TaNb₃P₃N (Cm) by HSE06 => volume of the unit cell 230.2 Å³, number of atoms in the cell 16